{"formula": "Au2 Sr1 Zn1", "sg": "R-3m, rhombohedral", "case": "cell parameters taken from SrRh₂Zn", "xc": "PBEsol", "basal-plane resistivity scaling figure of merit (ρ_0λ) [10⁻¹⁶ Ω m²]": 10.38, "c-axis resistivity–mean free path product [10⁻¹⁶ Ω m²]": 26.26}
{"formula": "Al2 V1 Zr1", "sg": "P4/mmm, tetragonal", "case": "cell parameters taken from TiVAl₂", "xc": "PBEsol", "basal-plane resistivity scaling figure of merit (ρ_0λ) [10⁻¹⁶ Ω m²]": 11.28, "c-axis resistivity–mean free path product [10⁻¹⁶ Ω m²]": 9.810}
{"formula": "Cu2 Ta1 W1", "sg": "P-6m2, hexagonal", "case": "cell parameters taken from TiTaCu₂", "xc": "PBEsol", "basal-plane resistivity scaling figure of merit (ρ_0λ) [10⁻¹⁶ Ω m²]": 6.553, "c-axis resistivity–mean free path product [10⁻¹⁶ Ω m²]": 13.72}
{"formula": "CaMgYZn", "sg": "P4mm", "xc": "PBEsol", "basal-plane resistivity scaling figure of merit (ρ_0λ) [10⁻¹⁶ Ω m²]": 16.89, "c-axis resistivity–mean free path product [10⁻¹⁶ Ω m²]": 17.63, "ν_H": 0.260, "v_L (polycrystal) [km s⁻¹]": 4.401, "aggregate shear-wave velocity V_S [km s⁻¹]": 2.507, "Debye temperature (elastic) [K]": 281.7}
{"formula": "In2 Se1 Te1", "sg": "P4mm, tetragonal", "xc": "r2SCAN", "basal-plane resistivity scaling figure of merit (ρ_0λ) [10⁻¹⁶ Ω m²]": 12.30, "c-axis resistivity–mean free path product [10⁻¹⁶ Ω m²]": 21.17}
{"formula": "Au1 La2", "sg": "R-3m, rhombohedral", "xc": "r2SCAN", "basal-plane resistivity scaling figure of merit (ρ_0λ) [10⁻¹⁶ Ω m²]": 12.16, "c-axis resistivity–mean free path product [10⁻¹⁶ Ω m²]": 16.91}
{"formula": "B1 Ca1 Ge2 Ru2", "sg": "P4/mmm, tetragonal", "xc": "PBEsol", "basal-plane resistivity scaling figure of merit (ρ_0λ) [10⁻¹⁶ Ω m²]": 18.61, "c-axis resistivity–mean free path product [10⁻¹⁶ Ω m²]": 15.67, "ν_H": 0.257, "v_L (polycrystal) [km s⁻¹]": 6.088, "aggregate shear-wave velocity V_S [km s⁻¹]": 3.482, "Debye temperature (elastic) [K]": 461.5}
{"formula": "Hf1 N1 Zr1", "sg": "P3m1, trigonal", "xc": "TM", "basal-plane resistivity scaling figure of merit (ρ_0λ) [10⁻¹⁶ Ω m²]": 11.11, "c-axis resistivity–mean free path product [10⁻¹⁶ Ω m²]": 9.256}
{"formula": "CaPtLi2", "sg": "P4/mmm", "xc": "PBEsol", "basal-plane resistivity scaling figure of merit (ρ_0λ) [10⁻¹⁶ Ω m²]": 24.33, "c-axis resistivity–mean free path product [10⁻¹⁶ Ω m²]": 11.65, "ν_H": 0.282, "v_L (polycrystal) [km s⁻¹]": 3.539, "aggregate shear-wave velocity V_S [km s⁻¹]": 1.950, "Debye temperature (elastic) [K]": 243.5}
{"formula": "Cu3 Ni1", "sg": "I4/mmm, tetragonal", "xc": "PBEsol", "basal-plane resistivity scaling figure of merit (ρ_0λ) [10⁻¹⁶ Ω m²]": 8.498, "c-axis resistivity–mean free path product [10⁻¹⁶ Ω m²]": 7.267}
{"formula": "Mg1 Ta2 Zr1", "sg": "P4mm, tetragonal", "case": "cell parameters taken from MgHf₂Zr", "xc": "PBEsol", "basal-plane resistivity scaling figure of merit (ρ_0λ) [10⁻¹⁶ Ω m²]": 9.358, "c-axis resistivity–mean free path product [10⁻¹⁶ Ω m²]": 30.21}
{"formula": "HfTiLi2", "sg": "P4mm", "case": "on the lattice of HfTiAg2", "xc": "r2SCAN", "basal-plane resistivity scaling figure of merit (ρ_0λ) [10⁻¹⁶ Ω m²]": 11.55, "c-axis resistivity–mean free path product [10⁻¹⁶ Ω m²]": 19.36}